## AgZnCdGaTe4 (space group Pm)
PET-MAD-S 1.6 (machine-learned potential) results
unit cell volume: 252.1 Å³
number of atoms in the cell: 8

## KCr3(SO4)2(OH)6 (space group R-3m)
r²SCAN+U results
conventional cell volume (hexagonal axes, Z = 3): 780.8 Å³